First-principles data

With r²SCAN + SOC, we obtain for hole carriers in Li2Sr6Cr2ON8 in P-1 a Seebeck coefficient at 300 K (doping 1e+18 per cm³) of 706 μV/K, a Seebeck coefficient at 300 K (doping 1e+19 per cm³) of 508 μV/K, a Seebeck coefficient at 300 K (doping 1e+20 per cm³) of 312 μV/K and a Seebeck coefficient at 300 K (doping 1e+21 per cm³) of 127 μV/K.
With r²SCAN+rVV10, we obtain for Ga2Nb3S6 in R32 an electrons per atom (filled shells, Ga 4s) of 1.7, a band centre from the Fermi level (filled shells, Ga 4s) of -3.90 eV, an electrons per atom (filled shells, Ga 4p) of 1.2, an electrons per atom (filled shells, Nb 4d) of 4.1, an electrons per atom (filled shells, S 3p) of 4.4 and a band centre from the Fermi level (filled shells, S 3p) of -3.71 eV.
With r²SCAN with HSE06 band edges, we obtain for a Pd_Ca center in Ca2PdO4 in Pbam (remark: further charges may be stable) an emission width at 300 K (hole capture at charge 0) of 0.41 eV.
With r²SCAN+rVV10, we obtain for a hexagonal CdS(11-20)/BiCuS2(001) stack a work of separation of 0.35 J/m², a shortest distance across of 2.35 Å and an interface dipole of -0.10 eV.
With r2SCAN, we obtain for YZnGaO4 in C2/m a density of 5.59 g/cm³, an energy above competing phases of 43 meV/atom and a cohesive energy of 5.42 eV/atom.
With HSE06, we obtain for AgGa5S8 in P-42m a computed least direct gap of 2.58 eV and a computed band gap with spin-orbit coupling of 2.31 eV.
Calculations on MgZrO3 in R-3 with r2SCAN yield a volume of 12 Å³ per atom.
With SG4, we obtain for Pb3Sn3S2Se4 in P-3m1 (+0.75% uniaxial strain along [1-100]) (remark: without LO-TO splitting) a top optical phonon of 225 cm⁻¹.